According to r2SCAN, Zn2Au2Cu3 (space group C2/m, monoclinic) has a volume of the conventional unit cell (14 atoms) of 195.4 Å³.
At the r2SCAN level, (H3O)Cs3(SO4)2·H2O (space group P1, triclinic) shows a volume of the conventional unit cell (Z = 1) of 319.0 Å³.
According to r2SCAN+U, KPuO5As (space group C2/c, monoclinic) has a volume of the conventional unit cell (32 atoms) of 520.6 Å³ and a volume per atom of 16.27 Å³.
At the PET-OMat-S (machine-learned potential) level, LiRbBr2 (space group P4/nmm, tetragonal) shows a volume of the conventional unit cell (8 atoms) of 257.8 Å³.
According to PET-OMAD-S (machine-learned potential), Ru6TiTa (space group P4/mmm, tetragonal) has a volume of the conventional unit cell (Z = 1) of 112.2 Å³.
According to PBEsol, NbCaO3 (space group I4/mcm, tetragonal) has a volume of the conventional unit cell (20 atoms) of 244.1 Å³ and a volume per atom of 12.20 Å³.
According to PBE, FeInLi2O4 (space group F222, orthorhombic) has a volume of the conventional unit cell (32 atoms) of 331.4 Å³.
According to r2SCAN, Pa2O5H2 (space group Cmmm, orthorhombic) has a volume of the conventional unit cell of 261.5 Å³ and a number of formula units Z of 2.